PET-OMAD-S (machine-learned potential) predicts that ordered In0.6Ga0.4Bi (R3m, No. 160) has a lowest q = 0 optical phonon frequency ν_opt (minus sign if imaginary) of 18.41 cm⁻¹. r²SCAN predicts that ordered Ga0.5Al0.5P (P-4m2, No. 115) has a lowest q = 0 optical phonon frequency ν_opt (minus sign if imaginary) of 133.7 cm⁻¹, a lattice thermal conductivity (κxx + κyy + κzz)/3 at 300 K of 53.09 W/mK, a basal-plane (⊥ c) lattice thermal conductivity at T = 300 K of 57.05 W/mK, a c-axis phonon thermal conductivity κph at T = 300 K of 45.18 W/mK and an average κL at 300 K (isotopically pure) of 54.69 W/mK. HSE predicts that PbGaAlO4 (P4/nbm, No. 125) has a lowest q = 0 optical phonon frequency ν_opt (minus sign if imaginary) of -79.31 cm⁻¹. Measurements on unstrained ZnWO4 (P2/c) find a refractive index of 2.2. r²SCAN predicts that ZnWO4 (zinc tungsten oxide) (P2/c, No. 13) (+1.2% [001] uniaxial strain) has a lowest q = 0 optical phonon frequency ν_opt (minus sign if imaginary) of 86.10 cm⁻¹, a mean high-frequency relative permittivity of 4.914 and an orientationally averaged refractive index in the long-wavelength limit of 2.217. MACE-MPA-0 (machine-learned potential) gives CsCl-type IrAl (+0.75% biaxial strain parallel to (110)) a lowest q = 0 optical phonon frequency ν_opt (minus sign if imaginary) of 236.9 cm⁻¹. PET-OMat-S (machine-learned potential) gives CaRu2P2 (I4/mmm, No. 139) (lattice parameters set to CaCo2P2 values) a lowest q = 0 optical phonon frequency ν_opt (minus sign if imaginary) of 153.4 cm⁻¹. GGA-PBEsol predicts that SnGeSSe (Pmmn, No. 59) has a lowest q = 0 optical phonon frequency ν_opt (minus sign if imaginary) of -60.17 cm⁻¹. r²SCAN gives TaPd (P4/nmm, No. 129) (+0.8% [100] uniaxial strain) a lowest q = 0 optical phonon frequency ν_opt (minus sign if imaginary) of 132.2 cm⁻¹. r²SCAN gives Hf2GaN (P6_3/mmc, No. 194) (+1.5% [1-100] uniaxial strain) a lowest q = 0 optical phonon frequency ν_opt (minus sign if imaginary) of 58.28 cm⁻¹. r²SCAN gives In2BiSe (R-3m) (on the lattice of In2BiTe) a lowest q = 0 optical phonon frequency ν_opt (minus sign if imaginary) of 14.43 cm⁻¹. PET-MAD-S 1.6 (machine-learned potential) predicts that ScPdSn (P6_3mc, No. 186) has a lowest q = 0 optical phonon frequency ν_opt (minus sign if imaginary) of 77.64 cm⁻¹. PET-OMat-S (machine-learned potential) predicts that Hf4N (Pm-3m, No. 221) (-2.25% [001] uniaxial strain) has a lowest q = 0 optical phonon frequency ν_opt (minus sign if imaginary) of 105.2 cm⁻¹. Tersoff (force field) predicts that ZnO (F-43m) (-1.6% uniaxial strain along [110]) has a lowest q = 0 optical phonon frequency ν_opt (minus sign if imaginary) of 648.0 cm⁻¹. r²SCAN predicts that ZrPb (Cmcm) has a lowest q = 0 optical phonon frequency ν_opt (minus sign if imaginary) of 31.09 cm⁻¹. DFT-LDA gives chalcopyrite zinc silicon nitride a lowest q = 0 optical phonon frequency ν_opt (minus sign if imaginary) of 183.6 cm⁻¹. CHGNet 0.3.0 (machine-learned potential) predicts that ordered Ta2.5Nb0.5C2 (P4/m, No. 83) (under 1.5 GPa) has a lowest q = 0 optical phonon frequency ν_opt (minus sign if imaginary) of 45.11 cm⁻¹. DFT-LDA predicts that Te (tellurium) (P3_221, No. 154) has a lowest q = 0 optical phonon frequency ν_opt (minus sign if imaginary) of -37.96 cm⁻¹. PET-OMAD-S+D3(BJ) (machine-learned potential) gives InGeAsS (P3m1) a lowest q = 0 optical phonon frequency ν_opt (minus sign if imaginary) of 41.71 cm⁻¹. PET-OMat-S (machine-learned potential) gives Cs4Au2BiSb (Amm2, No. 38) a lowest q = 0 optical phonon frequency ν_opt (minus sign if imaginary) of 24.94 cm⁻¹. GGA-PBEsol predicts that ordered GaP0.6Sb0.4 (Imm2, No. 44) has a lowest q = 0 optical phonon frequency ν_opt (minus sign if imaginary) of 45.77 cm⁻¹. PET-OMAD-S+D3(BJ) (machine-learned potential) predicts that rhombohedral perovskite potassium metaniobate (+1.5% [1-100] uniaxial strain) has a lowest q = 0 optical phonon frequency ν_opt (minus sign if imaginary) of 79.21 cm⁻¹. r²SCAN predicts that LiC2O2 (C2/m, No. 12) has a lowest q = 0 optical phonon frequency ν_opt (minus sign if imaginary) of 89.77 cm⁻¹. r²SCAN predicts that NbCo4Al (F-43m, No. 216) (-0.75% [001] uniaxial strain) has a lowest q = 0 optical phonon frequency ν_opt (minus sign if imaginary) of 25.05 cm⁻¹. r²SCAN predicts that VIrCo (P63/mmc) has a lowest q = 0 optical phonon frequency ν_opt (minus sign if imaginary) of 121.0 cm⁻¹. GGA-PBEsol gives rock-salt indium mononitride (Fm-3m, No. 225) (+2.25% shear, axes [110] and [001]) a lowest q = 0 optical phonon frequency ν_opt (minus sign if imaginary) of 272.9 cm⁻¹. PET-OMat-S (machine-learned potential) gives ZnGePAs (R3m) a lowest q = 0 optical phonon frequency ν_opt (minus sign if imaginary) of 63.42 cm⁻¹. HSE predicts that Ti3Co2Ga (P4/mmm, No. 123) has a lowest q = 0 optical phonon frequency ν_opt (minus sign if imaginary) of 90.87 cm⁻¹. AM05 gives PtZn2 (P-3m1) a lowest q = 0 optical phonon frequency ν_opt (minus sign if imaginary) of 81.64 cm⁻¹. HSE gives CaZr2Co2 (I4/mmm, No. 139) a lowest q = 0 optical phonon frequency ν_opt (minus sign if imaginary) of 120.8 cm⁻¹. r2SCAN+D3(BJ) gives CaGa2SiN4 (I-42m, No. 121) (under 12 GPa) a lowest q = 0 optical phonon frequency ν_opt (minus sign if imaginary) of 207.2 cm⁻¹, a mean high-frequency relative permittivity of 5.385, an orientationally averaged refractive index in the long-wavelength limit of 2.321 and a Δn (ne − no) of -0.092. GGA-PBEsol predicts that LaSc2Zn (P4/mmm) has a lowest q = 0 optical phonon frequency ν_opt (minus sign if imaginary) of 88.39 cm⁻¹. r2SCAN+D3(BJ) gives Hf2Zr2S3Se5 (P3m1, No. 156) (-1.5% biaxial strain parallel to (0001)) a lowest q = 0 optical phonon frequency ν_opt (minus sign if imaginary) of 15.74 cm⁻¹.